Simulation summary

HSE06 gives the (100) surface of Mg2Sn2AsP3 in C2 (ending in half a plane of AsP over MgSn, from the bulk band edges) a surface electron affinity χ of 3.9 eV.